First-principles data

CaFe2ScN3 (P42/mmc) by r²SCAN => volume 13 Å^3/atom
WS2/In2Se3-tet heterobilayer by HSE06 with r2SCAN's spin-orbit shift => calculated band gap E_g of In2Se3-tet 1.50 eV, calculated band gap E_g of WS2 2.04 eV
triclinic NaBi3V2O10 (P1) by r²SCAN => bulk modulus 43 GPa
trigonal Ba2Zn2O2TeSe (P3m1), at a temperature of 300 K by r²SCAN => phonon thermal conductivity along the a axis 3.4 W/m·K, κ_L along b 3.4 W/m·K, lattice thermal conductivity along the c axis 1.8 W/m·K